DFT results

C3H5Cl3MnN2 (C2/c) / r2SCAN+rVV10 / shear modulus 7.5 GPa / Young's modulus 19.8 GPa / Poisson ratio 0.32 / density 2.10 g/cm³ / hydrostatic bulk modulus 17.8 GPa / universal anisotropy index 0.91